crystal & theory & calculated band gap of YOBr [eV] \\
\hline
2D heterostructure YOBr/Bi$_2$Te$_2$S & HSE06 with r2SCAN's spin-orbit shift & 5.89 \\